{"compound": "ZnS", "space_group": "P3m1", "method": "Stillinger-Weber (force field)", "cell volume [Å³]": 553.1, "number of atoms in the cell": 28}
{"compound": "Ga4STe5", "space_group": "C2/m", "method": "DFT (PBEsol)", "cell volume [Å³]": 490.2, "number of formula units Z": 2, "volume per atom [Å³]": 24.51}
{"compound": "La3Cu3As4", "space_group": "I-43d", "method": "DFT (r2SCAN)", "cell volume (40 atoms) [Å³]": 841.2}
{"compound": "NaAcS2", "space_group": "R-3m, rhombohedral", "method": "hybrid DFT (HSE06)", "cell volume (hexagonal axes) [Å³]": 329.0, "number of formula units Z": 3, "volume per atom [Å³]": 27.42}
{"compound": "LaSiH", "space_group": "Cmcm", "method": "DFT (r2SCAN)", "cell volume (Z = 4) [Å³]": 218.6}
{"compound": "Ta3W", "space_group": "P4/mmm, tetragonal", "method": "DFT (r2SCAN)", "cell volume [Å³]": 69.59, "number of formula units Z": 1}
{"compound": "CaLuPd2", "space_group": "Fm-3m, cubic", "method": "DFT (r2SCAN)", "cell volume [Å³]": 327.5, "number of atoms in the cell": 16}
{"compound": "RbLiCrTe3", "space_group": "P2_1/m, monoclinic", "method": "r²SCAN+rVV10", "cell volume [Å³]": 352.8, "number of atoms in the cell": 12}
{"compound": "SnGe", "space_group": "P-6m2, hexagonal", "method": "DFT (r2SCAN)", "cell volume [Å³]": 232.5, "number of formula units Z": 4}
{"compound": "Cd5HgS4Se2", "space_group": "P3m1, trigonal", "method": "DFT (r2SCAN)", "cell volume [Å³]": 319.6, "number of atoms in the cell": 12}
{"compound": "K6HBr5", "space_group": "C2/m, monoclinic", "method": "r²SCAN+rVV10", "cell volume (Z = 2) [Å³]": 799.0}
{"compound": "W2AlC", "space_group": "P6_3/mmc, hexagonal", "method": "AM05", "cell volume [Å³]": 103.8, "number of atoms in the cell": 8}
{"compound": "HfTiO4", "space_group": "P-4m2, tetragonal", "method": "MACE-MPA-0 (machine-learned potential)", "cell volume (6 atoms) [Å³]": 64.27}
{"compound": "W4Al3InO16", "space_group": "P-1, triclinic", "method": "CHGNet 0.3.0 (machine-learned potential)", "cell volume [Å³]": 269.5, "number of formula units Z": 1}
{"compound": "ZrSiO4", "space_group": "Amm2", "method": "PET-OMat-S+D3(BJ) (machine-learned potential)", "cell volume (24 atoms) [Å³]": 543.9, "volume per atom [Å³]": 22.66}
{"compound": "MgTiSe3", "space_group": "P4mm, tetragonal", "method": "SevenNet-l3i5+D3(BJ) (machine-learned potential)", "cell volume [Å³]": 137.0, "number of formula units Z": 1}